{"compound": "orthorhombic GdVO₃", "space_group": "Pnma, orthorhombic", "method": "r2SCAN+DMFT on the frontier bands at 600 K, paramagnetic", "gap of the paramagnet by DMFT on the frontier bands [eV]": 1.81, "lasting local moment by DMFT on the frontier bands [μB]": 2}